Computed values

Task: estimate the r2SCAN result for Nb4V2Ga3N3 [C2/c].
Answer: ΔE_hull 99 meV per atom, E_coh per atom 5.62 eV atom⁻¹, DOS(EF) 0.42 per eV per atom, band value of the electronic specific heat coefficient 11.9 mJ/(mol K²) and crystallographic density Dx 7.52 g cm⁻³

Task: estimate the r2SCAN result for Fe2Pt3Cu [P4/mmm].
Answer: ΔE_hull 30 meV per atom, E_coh per atom 5.35 eV atom⁻¹, DOS(EF) 0.60 per eV per atom, band value of the electronic specific heat coefficient 8.46 mJ/(mol K²), crystallographic density Dx 15.29 g cm⁻³ and formation enthalpy with spin-orbit coupling -0.287 eV atom⁻¹

Q: What does r2SCAN give for LaCu2Au [Cmcm]?
A: The ΔE_hull is 63 meV per atom, the E_coh per atom is 4.18 eV atom⁻¹, the DOS(EF) is 0.49 per eV per atom, the band value of the electronic specific heat coefficient is 4.64 mJ/(mol K²), the crystallographic density Dx is 9.97 g cm⁻³ and the formation enthalpy with spin-orbit coupling is -0.407 eV atom⁻¹.

Q: What does r2SCAN give for BaPd2O4 [I4_1/a]?
A: The ΔE_hull is 76 meV per atom, the E_coh per atom is 4.37 eV atom⁻¹, the DOS(EF) is 0.46 per eV per atom, the band value of the electronic specific heat coefficient is 7.56 mJ/(mol K²) and the crystallographic density Dx is 6.73 g cm⁻³.

Q: What does r2SCAN give for Y2FeCoAl4 [Amm2]?
A: The ΔE_hull is 86 meV per atom, the E_coh per atom is 4.41 eV atom⁻¹, the DOS(EF) is 0.69 per eV per atom, the band value of the electronic specific heat coefficient is 12.96 mJ/(mol K²) and the crystallographic density Dx is 4.60 g cm⁻³.

Task: estimate the r2SCAN result for Ta5Nb [Cmmm].
Answer: ΔE_hull 8 meV per atom, E_coh per atom 7.70 eV atom⁻¹, DOS(EF) 1.27 per eV per atom, band value of the electronic specific heat coefficient 17.94 mJ/(mol K²), crystallographic density Dx 15.3 g cm⁻³ and formation enthalpy with spin-orbit coupling -0.003 eV atom⁻¹

Task: estimate the r2SCAN result for La4Rh [Pm].
Answer: ΔE_hull 21 meV per atom, E_coh per atom 4.59 eV atom⁻¹, DOS(EF) 1.09 per eV per atom, band value of the electronic specific heat coefficient 12.90 mJ/(mol K²) and crystallographic density Dx 6.56 g cm⁻³

Task: estimate the r2SCAN+rVV10 result for BaMgAs2 [I4/mmm].
Answer: ΔE_hull 90 meV per atom, E_coh per atom 3.54 eV atom⁻¹, DOS(EF) 0.20 per eV per atom, band value of the electronic specific heat coefficient 1.92 mJ/(mol K²) and crystallographic density Dx 4.86 g cm⁻³

Task: estimate the r2SCAN result for ZrRh4Al5 [P4/mmm].
Answer: ΔE_hull 26 meV per atom, E_coh per atom 5.57 eV atom⁻¹, DOS(EF) 0.28 per eV per atom, band value of the electronic specific heat coefficient 6.6 mJ/(mol K²) and crystallographic density Dx 7.39 g cm⁻³

Task: estimate the r2SCAN result for Ta3SnB2 [P63/mmc].
Answer: ΔE_hull 79 meV per atom, E_coh per atom 7.12 eV atom⁻¹, DOS(EF) 0.29 per eV per atom, band value of the electronic specific heat coefficient 4.02 mJ/(mol K²), crystallographic density Dx 12.78 g cm⁻³ and formation enthalpy with spin-orbit coupling -0.544 eV atom⁻¹

Q: What does r2SCAN give for La2PtIn [Cmcm]?
A: The ΔE_hull is 47 meV per atom, the E_coh per atom is 4.91 eV atom⁻¹, the DOS(EF) is 0.80 per eV per atom, the band value of the electronic specific heat coefficient is 7.56 mJ/(mol K²), the crystallographic density Dx is 8.27 g cm⁻³ and the formation enthalpy with spin-orbit coupling is -0.912 eV atom⁻¹.

Task: estimate the r2SCAN result for LaMnSi [P4/nmm].
Answer: ΔE_hull 0.0 meV per atom, E_coh per atom 4.55 eV atom⁻¹, DOS(EF) 0.32 per eV per atom, band value of the electronic specific heat coefficient 2.28 mJ/(mol K²) and crystallographic density Dx 5.54 g cm⁻³